DFT results

Crystal & Space group & Theory & Volume of the conventional unit cell [Å³] & Number of atoms in the cell \\
\hline
cubic BaSnO3 & Pm-3m & rev-vdW-DF2 & 71.30 & 5 \\